Computed values

HfV2C (#139), double counting: fixed, bands: pbesol, kelvin: 600 | PBEsol+DMFT at 600 K with a fixed double counting, paramagnetic | PM-state E_gap (DMFT) 0.0 eV | mass renormalisation factor within DMFT 1.37 | γ per formula unit (DMFT) 12.9 mJ/(mol K²) | largest persistent on-site moment along one axis in the paramagnetic DMFT solution 0.40 Bohr magnetons | largest DMFT instantaneous on-site magnetic moment (z component) 1.90 Bohr magnetons
iron dioxide (FeO2) (#122) | r2SCAN | largest site-resolved magnetic moment 2.62 Bohr magnetons | saturation magnetization 0.00 T | ferromagnetic stabilization energy relative to the lowest competing magnetic order -259 meV per magnetic atom
PtSi (011) on a BaZnO2 (10-10) substrate | r2SCAN+rVV10 (remark: this method failed a lab check: work of separation) | work of separation (WoS) 2.58 J/m²
Ba2ZnS3 (#62), absolute temperature 600 K | r2SCAN+rVV10 | third- to second-order force ratio F3/F2 in percent at classical thermal displacements 29 | percentage of the inverse lifetime of heat-carrying phonons due to four-phonon collisions 8 | percentage of lattice thermal conductivity from wave-like tunnelling 17
NaSeO2 (#13) | r2SCAN+rVV10 | distance between the nearest selenium and oxygen atoms 1.68 Å | distance between the nearest sodium and oxygen atoms 2.32 Å
defect chalcopyrite zinc thiogallate (#82) | PBEsol | formation energy from the elements -0.75 eV/atom
Na8PbSi6O18 (#166) | r2SCAN | O 2p PDOS per atom integrated over occupied states 5.2 | occupied O 2p band centre relative to the VBM -2.16 eV
Ta3N5 (110) on a WO3 (001) substrate | r2SCAN+rVV10 | work of separation (WoS) 0.694 J/m² | d_min (film–substrate) 2.12 Å | interface dipole Δ -0.593 eV
Ti4PtNiAl6 (#44) | MACE-MPA-0 (machine-learned potential) (remark: without LO-TO splitting) | maximum zone-center phonon frequency (no LO-TO splitting) 343 cm⁻¹
Pb2Ga(SeO3)2BrF2 (#4) | r2SCAN | formation energy from the elements -1.51 eV/atom
barium hexafluorostannate (BaSnF6) (#148) | r2SCAN | volumetric mass density 5.25 g/cm^3 | energy relative to competing phases -106 meV/atom | E_coh 4.66 eV/atom
Sc4SbSe2 (Cmcm) | r2SCAN | formation energy from the elements -1.37 eV/atom